First-principles data

r²SCAN run on SrLa2Ge6 (P6/mmm) finished: unscreened Drude plasma energy = 4.73 eV, lowest bare plasma energy over all polarisations = 4.07 eV, first (lowest) plasmon energy = 13.51 eV, localized surface plasmon resonance quality factor −ε1/ε2 at 633 nm = 0.47, solar absorptance at zero transmittance = 39 %, light transmittance τv of a 10 nm layer = 25 %
r²SCAN+rVV10 run on ScPt(110) deposited on Ta₂O₅(110) (remark: this method failed a lab check: work of separation) finished: interfacial work of separation = 1.77 J/m²
M06-2X run on Se₄TeO (C2, no. 5) finished: computed E_gap = 3.6 eV
HSE06 run on Rb₂CePaSe₄ (P2/m, no. 10) finished: computed E_gap = 0.0 eV
r²SCAN run on Mn3Pd2Ga (C2/m) finished: bulk modulus = 121 GPa
r²SCAN+rVV10 run on TaNiTe5 (Cmcm) finished: interlayer sliding barrier = 3.78 meV/Å², energy barrier for interlayer sliding at the more resistant gap if two exist = 3.78 meV/Å²
r²SCAN run on YAg (Pnma, no. 62) finished: Y 4d partial density of states at the Fermi level per eV per Y atom = 1.01, Ag 4d partial density of states at the Fermi level per eV per Ag atom = 0.045
r²SCAN run on HfV(PO4)3 (R3c) finished: computed Eg^dir (with SOC) = 1.64 eV
r²SCAN run on Mg₆NiIn₃ (Pnnm, no. 58) finished: Ni 3d partial density of states at the Fermi level per eV per Ni atom = 0.38, In 5s partial density of states at the Fermi level per eV per In atom = 0.091, In 5p partial density of states at the Fermi level per eV per In atom = 0.50
r²SCAN+rVV10 run on AgCu₂SbTe₄ (I-42m, no. 121) finished: real relative permittivity (n² − k²) at 633 nm = 13, ε2 at 633 nm = 13
r²SCAN run on Zn₃SnF₈ (Cm, no. 8) (remark: has imaginary modes) finished: most negative phonon frequency = -53 cm^-1, maximum phonon frequency = 597 cm^-1, highest LO phonon frequency at Γ = 597 cm^-1
PBEsol+DMFT run on PdPtBi₂O₈ (P2/m, no. 10), biaxially strained by -1% in the (100) plane (remark: doubtful: the cells may differ in a second way, such as a distortion that only some of them made, so their differences needn't come from the stated change) finished: largest paramagnetic-state d-shell local moment at long times = 0.151 μB, quasiparticle mass enhancement factor m*/mb = 1.066